MACE-MPA-0+D3(BJ) (machine-learned potential) run on alpha-PtO2 (space group P63mc) finished: cell volume = 73.05 Å³, number of formula units Z = 2, volume per atom = 12.18 Å³
DFT (PBE) run on HfMo3N4 (space group P-3m1) finished: unit-cell volume = 84.16 Å³, number of formula units Z = 1
PET-OMat-S (machine-learned potential) run on InSb-I finished: conventional cell volume (Z = 4) = 291.8 Å³, volume per atom = 36.48 Å³
r2SCAN meta-GGA run on B5N4P (space group I-4) finished: unit cell volume (Z = 2) = 139.9 Å³, volume per atom = 6.994 Å³
SevenNet-0 (machine-learned potential) run on Tl3Na6SbAs2O12 (space group I222) finished: unit cell volume = 816.4 Å³, number of atoms in the cell = 48
HISS run on YAgAuIn (space group I-4m2) finished: conventional cell volume = 167.6 Å³, number of formula units Z = 2
r2SCAN meta-GGA run on Zr2O (space group P-3m1) finished: unit cell volume (3 atoms) = 48.27 Å³, volume per atom = 16.09 Å³
DFT-LDA run on ZrS3 (space group P21/m) finished: cell volume (8 atoms) = 156.9 Å³, volume per atom = 19.61 Å³